Calculated properties

Task: estimate the PBE+D3(BJ) result for HfSSe (space group P6$_{3}$mc, no. 186) (remark: doubtful).
Answer: conventional cell volume (6 atoms) 139.3 Å³ and volume per atom 23.21 Å³

Task: estimate the SevenNet-l3i5 (machine-learned potential) result for In2GaAl3As6 (space group Cm).
Answer: conventional cell volume 614.2 Å³ and number of atoms in the cell 24

Task: estimate the r2SCAN+rVV10 result for CaMn$_{2}$P$_{2}$ (calcium manganese phosphide) (space group I4/mmm, no. 139).
Answer: conventional cell volume (Z = 2) 179.6 Å³

Q: What does r2SCAN-L give for sperrylite (PtAs$_{2}$)?
A: The conventional cell volume is 222.4 Å³ and the number of atoms in the cell is 12.

Q: What does vdW-DF3-opt2 give for C-type Lu$_{2}$O$_{3}$?
A: The conventional cell volume (Z = 16) is 1118 Å³.

Task: estimate the r2SCAN meta-GGA result for Y$_{2}$Rh$_{5}$GeB$_{2}$ (space group P4/mbm, no. 127).
Answer: conventional cell volume (20 atoms) 282.8 Å³

Task: estimate the RPBE result for La4As3N (space group Pm-3m).
Answer: conventional cell volume (Z = 1) 225.7 Å³

Task: estimate the SevenNet-l3i5 (machine-learned potential) result for SnSi$_{2}$Ge$_{3}$ (space group P3m1, no. 156).
Answer: conventional cell volume (Z = 1) 145.0 Å³

Q: What does r2SCAN meta-GGA give for LaRh2Ga2 (space group P4/nmm)?
A: The conventional cell volume (10 atoms) is 188.2 Å³ and the volume per atom is 18.82 Å³.

Task: estimate the r2SCAN meta-GGA result for Zr$_{37}$N$_{38}$ (zirconium nitride) (space group R$\bar{3}$, no. 148).
Answer: conventional cell volume (hexagonal axes) 2740 Å³ and number of atoms in the cell 225

Q: What does r2SCAN meta-GGA give for Na$_{4}$FeO$_{3}$ (sodium iron oxide) (space group Cc, no. 9)?
A: The conventional cell volume (32 atoms) is 477.4 Å³.

Task: estimate the HSE06 hybrid DFT result for Pb$_{3}$HfO$_{8}$ (lead hafnium oxide) (space group C2/c, no. 15).
Answer: conventional cell volume (48 atoms) 632.6 Å³

Task: estimate the MS2 result for rocksalt SrPo.
Answer: conventional cell volume 318.2 Å³ and number of atoms in the cell 8

Q: What does PET-OMat-S (machine-learned potential) give for TaNb$_{2}$CN$_{2}$ (space group Imm2, no. 44)?
A: The conventional cell volume is 134.3 Å³, the number of atoms in the cell is 12 and the volume per atom is 11.19 Å³.

Task: estimate the r2SCAN meta-GGA result for AgCu3Al4O8 (space group R-3m).
Answer: conventional cell volume (hexagonal axes, Z = 3) 488.2 Å³

Q: What does rigid-ion Morse (force field) give for BaSiO3 (space group P212121)?
A: The conventional cell volume (20 atoms) is 329.2 Å³ and the volume per atom is 16.46 Å³.

Task: estimate the r2SCAN meta-GGA result for Ta2ZrC3 (space group Immm).
Answer: conventional cell volume (12 atoms) 140.4 Å³

Q: What does mBEEF give for the Ti-Mo-Cu compound Ti$_{2}$MoCu$_{6}$ (space group P6/mmm, no. 191)?
A: The conventional cell volume is 114.8 Å³ and the number of formula units Z is 1.

Task: estimate the OFR2 result for CuAl$_{6}$Ge$_{2}$ (copper aluminum germanide) (space group P$\bar{6}$2m, no. 189).
Answer: conventional cell volume (9 atoms) 146.3 Å³ and volume per atom 16.26 Å³

Task: estimate the r2SCAN meta-GGA result for AgNb$_{2}$O$_{6}$ (silver niobium oxide) (space group P2$_{1}$/c, no. 14).
Answer: conventional cell volume (36 atoms) 451.8 Å³

Q: What does PET-OMat-S (machine-learned potential) give for the Ti-Mn-Bi compound Ti$_{4}$MnBi$_{2}$ (space group I4/mcm, no. 140)?
A: The conventional cell volume is 560.3 Å³, the number of atoms in the cell is 28 and the volume per atom is 20.01 Å³.

Task: estimate the HISS result for Lu$_{2}$Si$_{2}$O$_{7}$ (space group C2/m, no. 12).
Answer: conventional cell volume (Z = 2) 274.9 Å³ and volume per atom 12.50 Å³

Task: estimate the DFT (PBEsol) result for Li$_{2}$InBiBr$_{6}$ (lithium indium bismuth bromide) (space group R$\bar{3}$, no. 148).
Answer: conventional cell volume (hexagonal axes, Z = 3) 955.7 Å³ and volume per atom 31.86 Å³

Q: What does DFT (PBEsol) give for LaPtO4 (space group P-1)?
A: The conventional cell volume (6 atoms) is 84.52 Å³ and the volume per atom is 14.09 Å³.

Task: estimate the r2SCAN+rVV10 result for C$_{16}$H$_{24}$CoN$_{2}$O$_{14}$S$_{2}$ (space group P$\bar{1}$, no. 2).
Answer: conventional cell volume 559.3 Å³, number of atoms in the cell 59 and volume per atom 9.480 Å³

Task: estimate the PET-OMat-S (machine-learned potential) result for Mg$_{3}$CdMnZnO$_{6}$ (space group Cm, no. 8).
Answer: conventional cell volume (24 atoms) 319.0 Å³

Task: estimate the DFT (PBEsol) result for RbBaI3 (space group Pnma).
Answer: conventional cell volume 900.5 Å³ and number of formula units Z 4

Task: estimate the DFT (PBEsol) result for Si$_{7}$O$_{2}$N$_{7}$H$_{3}$ (space group P1, no. 1).
Answer: conventional cell volume 244.5 Å³ and number of formula units Z 1

Task: estimate the SCAN result for Si$_{3}$Ge (space group P$\bar{4}$m2, no. 115).
Answer: conventional cell volume 82.50 Å³ and number of formula units Z 1

Task: estimate the vdW-DF-cx result for Al$_{2}$In$_{3}$P$_{4}$Sb (space group R3m, no. 160).
Answer: conventional cell volume (hexagonal axes) 752.3 Å³ and number of atoms in the cell 30

Task: estimate the r2SCAN meta-GGA result for C1 Ce1 Mn2 Si2 (space group P4/mmm, #123).
Answer: conventional cell volume 85.20 Å³ and number of formula units Z 1

Task: estimate the vdW-DF2 result for HfPdGe (hafnium palladium germanide) (space group F$\bar{4}$3m, no. 216).
Answer: conventional cell volume (12 atoms) 250.4 Å³